formula & space group & method & result \\
\hline
CrVO(PO$_4$) & C2/c, No. 15 & r2SCAN & magnetic moment per formula unit 0.00 μB \\
Mo$_{13}$N$_{24}$ & C2/m, No. 12 & r2SCAN+rVV10 & net magnetic moment 0.00 μB/formula unit \\